Simulation summary

formula; space group; theory; result
BaVTe3; Cmc21; r²SCAN+rVV10; "dNN(V–Te) 2.60 angstrom; dNN(Ba–Te) 3.66 angstrom"
YRuGa2; Pnma; DFT (r2SCAN); "dNN(Ru–Ga) 2.51 angstrom; dNN(Y–Ru) 2.83 angstrom"
Rb2LiAlBi2; Ibam; r²SCAN+rVV10; "dNN(Al–Bi) 2.82 angstrom; dNN(Li–Bi) 3.00 angstrom; dNN(Rb–Bi) 3.67 angstrom"
Fr2RbIrF6; Fm-3m; DFT (r2SCAN); "dNN(Ir–F) 2.02 angstrom; dNN(Rb–F) 2.66 angstrom; dNN(Fr–F) 3.33 angstrom"
LaAu2Ge2; P4/nmm; DFT (r2SCAN); "dNN(Au–Ge) 2.51 angstrom; dNN(La–Ge) 3.42 angstrom"
Cu6FeGeS8; F-43m; DFT (r2SCAN); "dNN(Fe–S) 2.23 angstrom; dNN(Cu–S) 2.25 angstrom; dNN(Ge–S) 2.25 angstrom"
La9InSn2; P4/mmm; DFT (r2SCAN); "NN La–La separation 3.56 angstrom; dNN(La–Sn) 3.56 angstrom; dNN(La–In) 3.58 angstrom"
LuCrO4; I4122; r²SCAN+U; "dNN(Cr–O) 1.69 angstrom; dNN(Lu–O) 2.25 angstrom"
LaTiPt2Cu; I-4m2; DFT (r2SCAN); "dNN(Pt–Cu) 2.60 angstrom; dNN(Ti–Pt) 2.60 angstrom; dNN(La–Pt) 3.13 angstrom"
CuBr2; C2/m; r²SCAN+rVV10; dNN(Cu–Br) 2.40 angstrom
LaAuZn2; F-43m; DFT (r2SCAN); "dNN(Au–Zn) 3.01 angstrom; dNN(La–Au) 3.01 angstrom; dNN(La–Zn) 3.01 angstrom"
C8H14N2O5; Cc; r²SCAN+rVV10; "dNN(H–O) 1.00 angstrom; dNN(H–N) 1.02 angstrom; dNN(C–H) 1.09 angstrom; dNN(C–O) 1.22 angstrom"